First-principles data

Ca4 Sb3 (I-43d)
functional: r2SCAN+rVV10
main component Vzz of the EFG tensor at Ca: -0.61 ×10²¹ V/m²
Ca quadrupolar asymmetry parameter ηQ: 0.00
modulus of the calcium nuclear quadrupole coupling e²Qq/h: 0.606 MHz
highest nuclear quadrupole resonance frequency of calcium: 0.130 MHz
main component Vzz of the EFG tensor at Sb: 5.02 ×10²¹ V/m²
Sb quadrupolar asymmetry parameter ηQ: 0.00

Cu1 La1 O8 W2 (P-1)
functional: DFT (r2SCAN)
main component Vzz of the EFG tensor at La: -6.67 ×10²¹ V/m²
La quadrupolar asymmetry parameter ηQ: 0.91
modulus of the lanthanum nuclear quadrupole coupling e²Qq/h: 33.2 MHz
highest nuclear quadrupole resonance frequency of lanthanum: 6.48 MHz
main component Vzz of the EFG tensor at Cu: 10.4 ×10²¹ V/m²
Cu quadrupolar asymmetry parameter ηQ: 0.58

Ni3IrGa4 (I4/mmm)
functional: DFT (r2SCAN)
main component Vzz of the EFG tensor at Ga: 3.77 ×10²¹ V/m²
Ga quadrupolar asymmetry parameter ηQ: 0.10
modulus of the gallium nuclear quadrupole coupling e²Qq/h: 15.6 MHz
highest nuclear quadrupole resonance frequency of gallium: 7.80 MHz

Ni8 Rh1 Y3 (R-3m)
functional: DFT (r2SCAN)
main component Vzz of the EFG tensor at Rh: -10.6 ×10²¹ V/m²
Rh quadrupolar asymmetry parameter ηQ: 0.00

Au1 Ba4 Rh1 (P21/c)
functional: DFT (r2SCAN)
main component Vzz of the EFG tensor at Rh: 1.96 ×10²¹ V/m²
Rh quadrupolar asymmetry parameter ηQ: 0.60

LiAu2 (Cmcm)
functional: DFT (r2SCAN)
main component Vzz of the EFG tensor at Li: -0.05 ×10²¹ V/m²
Li quadrupolar asymmetry parameter ηQ: 0.65
modulus of the lithium nuclear quadrupole coupling e²Qq/h: 0.048 MHz
highest nuclear quadrupole resonance frequency of lithium: 0.025 MHz

Cu1 In1 Pd2 (Pmmn)
functional: DFT (r2SCAN)
main component Vzz of the EFG tensor at Pd: -2.14 ×10²¹ V/m²
Pd quadrupolar asymmetry parameter ηQ: 0.45
modulus of the palladium nuclear quadrupole coupling e²Qq/h: 34.2 MHz
highest nuclear quadrupole resonance frequency of palladium: 9.89 MHz
main component Vzz of the EFG tensor at Cu: 1.09 ×10²¹ V/m²
Cu quadrupolar asymmetry parameter ηQ: 0.00

H1 Se1 V1 (P21/m)
functional: r2SCAN+rVV10
main component Vzz of the EFG tensor at V: -4.64 ×10²¹ V/m²
V quadrupolar asymmetry parameter ηQ: 0.27
modulus of the vanadium nuclear quadrupole coupling e²Qq/h: 5.83 MHz
highest nuclear quadrupole resonance frequency of vanadium: 1.24 MHz
main component Vzz of the EFG tensor at H: -0.49 ×10²¹ V/m²
H quadrupolar asymmetry parameter ηQ: 0.16

Ca3Ni2As4 (C2/m)
functional: DFT (r2SCAN)
main component Vzz of the EFG tensor at Ni: 1.74 ×10²¹ V/m²
Ni quadrupolar asymmetry parameter ηQ: 0.60
modulus of the nickel nuclear quadrupole coupling e²Qq/h: 6.81 MHz
highest nuclear quadrupole resonance frequency of nickel: 3.60 MHz

ordered In0.5Al0.5N (Pmc21)
functional: DFT (r2SCAN)
main component Vzz of the EFG tensor at In: -5.39 ×10²¹ V/m²
In quadrupolar asymmetry parameter ηQ: 0.73
modulus of the indium nuclear quadrupole coupling e²Qq/h: 101 MHz
highest nuclear quadrupole resonance frequency of indium: 16.0 MHz
main component Vzz of the EFG tensor at Al: 0.84 ×10²¹ V/m²
Al quadrupolar asymmetry parameter ηQ: 0.80

Ge6 Pd1 Y2 (Amm2)
functional: DFT (r2SCAN)
main component Vzz of the EFG tensor at Pd: -3.72 ×10²¹ V/m²
Pd quadrupolar asymmetry parameter ηQ: 0.22
modulus of the palladium nuclear quadrupole coupling e²Qq/h: 59.4 MHz
highest nuclear quadrupole resonance frequency of palladium: 17.6 MHz

Ga4 Ge3 Mg1 Sr2 (P-4m2)
functional: DFT (r2SCAN)
main component Vzz of the EFG tensor at Sr: -1.72 ×10²¹ V/m²
Sr quadrupolar asymmetry parameter ηQ: 0.46
modulus of the strontium nuclear quadrupole coupling e²Qq/h: 12.7 MHz
highest nuclear quadrupole resonance frequency of strontium: 2.08 MHz
main component Vzz of the EFG tensor at Mg: -1.45 ×10²¹ V/m²
Mg quadrupolar asymmetry parameter ηQ: 0.00